Within r2SCAN+rVV10, CsRbPtSe2 (No. 44) is found to have an electron mass (along a) of 0.47 m_e, an electron mass (along b) of 0.80 m_e and an electron mass (along c) of 5.3 m_e.
Pt5Au (Cmmm) was studied in DFT (PBEsol) (remark: without LO-TO splitting), where its highest zone-center phonon frequency equals 188 cm⁻¹.
Within r2SCAN+rVV10, C16H21NO2 (No. 4) is found to have a field gradient Vzz (N) of -8.62 ×10²¹ V/m², a field gradient's asymmetry (N) of 0.15, a quadrupole coupling size (N) of 4.26 MHz and a highest NQR line (N) of 3.36 MHz.
Within PET-OMAD-S (machine-learned potential), In3Ga3P2As4 (No. 156) is found to have a bulk modulus of 60 GPa.
ThPt3Be2 (No. 191) was studied in DFT (r2SCAN), where its shear modulus equals 89 GPa and its Young's modulus equals 231 GPa.
Within DFT (r2SCAN), Sc3Ru3AlGe2 (No. 189) is found to have a states at the Fermi level per eV per atom of its element (Sc 3d) of 0.41, a states at the Fermi level per eV per atom of its element (Ru 4d) of 0.41, a states at the Fermi level per eV per atom of its element (Al 3p) of 0.30, a states at the Fermi level per eV per atom of its element (Ge 4s) of 0.005 and a states at the Fermi level per eV per atom of its element (Ge 4p) of 0.30.
The point defect Mg_Bi in Bi2Te3 (bismuth telluride) (No. 12) (site 4i at 0.23 0 0.69) was studied in r2SCAN+rVV10 with HSE06 band edges, where its transition level above valence band (+1/-1) equals 0.42 eV and its transition level below conduction band (+1/-1) equals 0.12 eV.
Li4Dy3BiS8 (No. 166) was studied in DFT (r2SCAN), where its field gradient Vzz (Bi) equals -1.69 ×10²¹ V/m², its field gradient's asymmetry (Bi) equals 0.00, its quadrupole coupling size (Bi) equals 17.3 MHz and its highest NQR line (Bi) equals 2.88 MHz.
MgHf4Te8 (No. 166) was studied in r2SCAN+rVV10, where its mean Bader basin volume (Mg) equals 6.6 Å³, its mean Bader basin volume (Hf) equals 15.1 Å³ and its mean Bader basin volume (Te) equals 39.5 Å³.
Al3BC (No. 194) was studied in DFT (r2SCAN), where its shear modulus equals 141 GPa, its Young's modulus equals 324 GPa, its Poisson ratio equals 0.15, its density equals 2.85 g/cm³, its hydrostatic bulk modulus equals 153 GPa and its universal anisotropy index equals 0.01.
Within hybrid DFT (HSE06), Sr2Pb4Te5S (C2/m) is found to have a mean distance from the Pb site to its 6 nearest neighbours of 3.229 Å.
The (10-11) surface plane of CdCl2-type nickel iodide (outermost layer I, subsurface Ni) was studied in r2SCAN+U+rVV10, where its surface energy equals 0.33 J/m².
Within the study of doping limits (r2SCAN+rVV10, against HSE06's band edges), chalcopyrite BeGeAs2 is found to have a n-type doping limit below the conduction-band bottom of 0.13 eV, a p-type doping limit above the valence-band top of -0.47 eV and a higher doping limit of 0.13 eV.
The (110) surface of BaPdGa (P213) (9.6 Å film) was studied in DFT (PBEsol), where its calculated band gap equals 0.00 eV.
Within r2SCAN with HSE06 band edges, the point defect Li_i in LiTa3O8 (No. 15) (remark: further charges may be stable) is found to have a unpaired electrons (charge +1) of 0.00 and a unpaired electrons (charge 0) of 1.
YSc2Zr3N6 (C2/m) was studied in DFT (r2SCAN), where its field gradient Vzz (Y) equals -0.35 ×10²¹ V/m², its field gradient's asymmetry (Y) equals 0.51, its field gradient Vzz (Sc) equals 0.16 ×10²¹ V/m², its field gradient's asymmetry (Sc) equals 1, its quadrupole coupling size (Sc) equals 0.875 MHz and its highest NQR line (Sc) equals 0.167 MHz.
Within hybrid DFT (HSE06), Dy4Bi2S9 (No. 62) (remark: 4f levels left out) is found to have a calculated least direct gap of 1.73 eV, a calculated band gap with spin-orbit coupling of 1.67 eV and a calculated least direct gap with spin-orbit coupling of 1.70 eV.
Co2HfNb4Se12 (No. 12) was studied in r2SCAN+rVV10, where its mean Bader basin volume (Co) equals 11.2 Å³, its mean Bader basin volume (Hf) equals 17.4 Å³, its mean Bader basin volume (Nb) equals 13.3 Å³ and its mean Bader basin volume (Se) equals 26.9 Å³.
Within r2SCAN with HSE06 band edges, Ag on Si's site in beta-Si3N4 (P63/m) is found to have an emission width at 300 K (hole capture at charge -3) of 0.58 eV.
The point defect V_Ca in Ca2Sb2O7 (calcium pyroantimonate) (No. 74) (site 4c at 0.25 0.25 0.25) was studied in r2SCAN with HSE06 band edges, where its emission width at 300 K (electron capture at charge -1) equals 0.71 eV.
HoSeF (No. 62) was studied in DFT (r2SCAN), where its formation energy equals -3.24 eV per atom.
Bi4As2S3 (No. 164) was studied in r2SCAN+rVV10 (remark: has imaginary modes; without LO-TO splitting), where its highest zone-center phonon frequency equals 245 cm⁻¹.
Within DFT (r2SCAN), CoRh2Pt9 (No. 123) is found to have a states at Fermi level with spin-orbit coupling of 1.27 per eV per atom and a cohesive energy with spin-orbit coupling of 5.18 eV/atom.
CsBe2(BO3)F2 (CBBF) (No. 155) was studied in DFT (r2SCAN), where its rms displacement at 298 K (Cs, c) equals 0.182 Å, its rms displacement at 298 K (Cs, perpendicular to c) equals 0.136 Å, its rms displacement at 298 K (Be, c) equals 0.124 Å, its rms displacement at 298 K (Be, perpendicular to c) equals 0.078 Å, its rms displacement at 298 K (B, c) equals 0.124 Å and its rms displacement at 298 K (B, perpendicular to c) equals 0.064 Å.
ZrTiTe4 (P2/m) (+1.2% biaxial strain in the (100) plane) was studied in HSE06+D3(BJ), where its calculated band gap equals 0.00 eV.
Within r2SCAN+U, NiHfF6 (No. 148) is found to have a rms displacement along one axis at 298 K (Ni) of 0.083 Å, a rms displacement along one axis at 298 K (Hf) of 0.080 Å and a rms displacement along one axis at 298 K (F) of 0.122 Å.
Within r2SCAN+U, the neutral point defect V_Mn in MnSeO4 (manganese selenate) (No. 62) (Mn-rich) is found to have a change of net moment of 3 μB.
LaCu2BiO2Se2 (No. 99) was studied in PBEsol+U, where its calculated band gap equals 0.26 eV.
Within r2SCAN with spin–orbit coupling, holes in Nd3InC (No. 221) (remark: The undoped crystal's own electrons and holes change the coefficient by 10 μV/K or more up to 10²¹ per cm³ at 300 K, up to 10²¹ at 600 K and up to 10²¹ at 900 K, and the second set's often at heavier doping and lower temperature too. Those values hang on the overlap, and on giving electrons and holes the same relaxation time. r2SCAN can close a real gap. In the DFT code and without spin-orbit coupling, HSE06 gives these bands no gap) is found to have a highest power factor over relaxation time (300 K) of 13 ×10¹⁰ W/(m K² s), a highest power factor over relaxation time (600 K) of 29 ×10¹⁰ W/(m K² s) and a highest power factor over relaxation time (900 K) of 34 ×10¹⁰ W/(m K² s).
In4BAs5 (No. 82) was studied in hybrid DFT (HSE06), where its volume equals 24.6 Å³ per atom.
ZnMo6Te6 (No. 5) was studied in r2SCAN+rVV10, where its exfoliation energy equals 20.0 meV/Å², its exfoliation energy equals 62 meV/atom, its layer work function equals 4.36 eV, its layer thickness between outermost nuclei equals 6.44 Å and its layer strain when freed equals 0.0 %.
The point defect V_Mg in MgCdSi2As4 (No. 82) was studied in r2SCAN with HSE06 band edges (remark: further charges may be stable), where its transition level above valence band (-1/-2) equals 0.70 eV and its transition level below conduction band (-1/-2) equals 1.19 eV.